Simulation summary

With r²SCAN+D4, we obtain for SeTa2 (space group P4/nmm) a magnetic moment per formula unit of 0.00 μB.
Calculations on Mg2Co3Ga (space group R-3m) with DFT (LDA) yield a magnetic moment per formula unit of 3.31 μB.
Calculations on Na5S2Br (space group P3m1) with r²SCAN+rVV10 yield a magnetic moment per formula unit of 0.00 μB.
With DFT-r2SCAN, we obtain for In3NbTi4 (space group P4/mmm) a magnetic moment per formula unit of 0.00 μB.